the WGe2/Ge(001) interface was studied in r2SCAN with HSE06 band edges, where its n-SBH equals 0.568 eV and its p-SBH equals 0.0848 eV.
Within r2SCAN with HSE06 band edges, YSe on β-Ga2O3(100) (remark: this method failed its lab check) is found to have an n-SBH of 0.26 eV and a p-SBH of 3.93 eV.
a Cu(001)/CuAlO2(01−12) stack was studied in r2SCAN+rVV10 with HSE06 band edges, where its n-SBH equals 1.73 eV.
Within r2SCAN+rVV10 with HSE06 band edges, P-62m Pd2Ge(10-10) on P-3m1 SrMg2N2(10-11) (remark: this method failed a lab check: a barrier's change between two metals on one substrate) is found to have an n-SBH of 1.62 eV and a p-SBH of 1.33 eV.
the Li/SiGe(001) interface was studied in r2SCAN with HSE06 band edges, where its n-SBH equals 0.19 eV and its p-SBH equals 0.85 eV.
Within r2SCAN+rVV10 with HSE06 band edges, monolayer ZrS3 on Ir(111) (remark: the sheet didn't stay whole; this method failed a lab check: a barrier's change between two contacts, against spectra) is found to have an n-SBH of 0.287 eV and a p-SBH of 1.737 eV.
Mg(0001) on BaF2(111) (fluorite structure) was studied in r2SCAN+rVV10 with HSE06 band edges, where its n-SBH equals 2.14 eV.
the Be4B/Ga2AsSb(001) interface was studied in r2SCAN with HSE06 band edges (remark: this method failed its lab check), where its n-SBH equals 0.27 eV and its p-SBH equals 0.15 eV.
Within r2SCAN+rVV10 with HSE06 band edges, Pm-3m Sr3SnO(100) on Fm-3m NaI(100) (remark: this method failed a lab check: a barrier's change between two metals on one substrate) is found to have an n-SBH of 1.59 eV and a p-SBH of 2.88 eV.
Within r2SCAN+rVV10 with HSE06 band edges, a Ni(001)/baddeleyite-structured ZrO2(001) stack is found to have an n-SBH of 1.44 eV. In experiments on Ni on ZrO2 (cubic), the Schottky barrier for electrons is 2.04 eV (single crystal, (001) face, yttria-stabilised, about 0.5 monolayer Al at interface, from gap 5.80 eV minus hole barrier, XPS).
the ScAs/GaN(10-10) interface was studied in r2SCAN with HSE06 band edges (remark: this method failed its lab check), where its n-SBH equals 0.65 eV and its p-SBH equals 2.50 eV.
Within r2SCAN+rVV10 with HSE06 band edges, a trigonal Ta2C(0001) contact to tetragonal Cu2ZnGeSe4(101) (remark: this method failed a lab check: a barrier's change between two metals on one substrate) is found to have an n-SBH of -0.221 eV and a p-SBH of 1.02 eV.